First-principles data

## Pb3SnS2Se2 [Pmm2], P substituting for Se (next to 6 Pb), 1 in 8
MACE-MPA-0 (machine-learned potential) results
substitutional energy: 1.7 eV

## Ba₄(HF₂)(PF₆)₃F₄ [#2]
r2SCAN results
elastic stiffness constant C24: 0.6 GPa
elastic stiffness constant C25: 1.2 GPa
elastic stiffness constant C26: 1.3 GPa
elastic stiffness constant C34: 1.0 GPa
elastic stiffness constant C35: -0.7 GPa
elastic stiffness constant C36: 4.0 GPa

## VHSe₂ [#160]
HSE06 results
theoretical 1L band gap: 2.26 eV

## Ta₅Rh [#12]
MACE-MPA-0 (machine-learned potential) results
E_f: -0.2 eV atom⁻¹

## Ti₂Fe₃Sb₂ [#160]
r2SCAN results
number of 5p electrons per antimony atom in filled states: 3.7
occupied Sb 5p band centre relative to EF: -4.45 eV

## LaCuSi [#109]
r2SCAN results
La 5d contribution to N(EF) in states per eV per La atom: 1.08
La 4f contribution to N(EF) in states per eV per La atom: 0.083
Cu 3d contribution to N(EF) in states per eV per Cu atom: 0.13
Si 3p contribution to N(EF) in states per eV per Si atom: 0.42

## La₃ZnSn₃ [#12]
r2SCAN results
elastic stiffness constant C44: 50.0 GPa
elastic stiffness constant C55: 22.4 GPa
elastic stiffness constant C66: 33.4 GPa
elastic stiffness constant C15: -3.9 GPa
elastic stiffness constant C25: 2.5 GPa
elastic stiffness constant C35: 0.6 GPa

## Co4AlIn2Ge [Pmmm], +4.5% biaxial strain in the (001) plane, other dimensions held
LDA results
total magnetic moment per atom: 0.3 μB per atom